First-principles data

## PdCu5Ga2 [P-4m2]
r2SCAN results
net magnetization: 0.00 Bohr magnetons per atom